Computed values

HSE06 with r2SCAN's spin-orbit shift run on monolayer WTeS stacked on monolayer Mo0.5W0.5Te2 finished: calculated lower sheet's gap = 1.29 eV, calculated upper sheet's gap = 1.65 eV
HSE06 with r2SCAN's spin-orbit shift run on monolayer HfSSe stacked on monolayer PtS2 finished: calculated lower sheet's gap = 2.62 eV, calculated upper sheet's gap = 1.41 eV
HSE06 with r2SCAN's spin-orbit shift run on monolayer PdSe2 stacked on monolayer PtTe2 finished: calculated lower sheet's gap = 0.646 eV, calculated upper sheet's gap = 2.25 eV
HSE06 with r2SCAN's spin-orbit shift run on monolayer Mo0.25W0.75Te2 stacked on monolayer WTeS finished: calculated lower sheet's gap = 1.649 eV, calculated upper sheet's gap = 1.223 eV
HSE06 with r2SCAN's spin-orbit shift run on monolayer GeI2 stacked on monolayer In2Se3-tet finished: calculated lower sheet's gap = 1.50 eV, calculated upper sheet's gap = 2.66 eV
HSE06 with r2SCAN's spin-orbit shift run on monolayer ZrSe2 stacked on monolayer HfNBr finished: calculated lower sheet's gap = 2.972 eV, calculated upper sheet's gap = 1.075 eV
HSE06 with r2SCAN's spin-orbit shift run on monolayer MgCl2 stacked on monolayer PtSe2 finished: calculated lower sheet's gap = 1.74 eV, calculated upper sheet's gap = 7.44 eV
HSE06 with r2SCAN's spin-orbit shift run on monolayer WTeSe stacked on monolayer PtSSe finished: calculated lower sheet's gap = 2.11 eV, calculated upper sheet's gap = 1.49 eV